Computed values

At the r²SCAN+rVV10 with HSE06 band edges level, Mo(110) on top of SiC(110) (zinc blende type) shows an electron barrier of 0.48 eV. Experiment gives Mo on SiC a Schottky barrier for electrons of 1.3 eV (300 K, n-type; average where reported values spread).

According to r²SCAN+rVV10 with HSE06 band edges, a film of RuAl(110) on trigonal GeO₂(10-11) (remark: this method failed a lab check: a barrier's change between two metals on one substrate) has an electron barrier of 0.99 eV and a hole barrier of 4.44 eV.

According to r²SCAN with hybrid band edges, amorphous Si0.6La0.4O1.31N0.33 on Si (remark: a learned potential made the glass; this method failed its lab check) has an electron barrier of 2.025 eV and a hole barrier of 2.772 eV.

At the r²SCAN+rVV10 with HSE06 band edges level, a film of Y₅Si₃(10-10) on Ba₂BiSbO₆(10-14) (remark: this method failed a lab check: a barrier's change between two metals on one substrate) shows an electron barrier of 1.27 eV and a hole barrier of 1.43 eV.